DFT results

BaNi2Cu3 (Cmcm)
functional: r2SCAN
magnetization M: 0.00 μ_B/atom

La2CuSiN4 (P4mm)
functional: r2SCAN
magnetization M: 0.00 μ_B/atom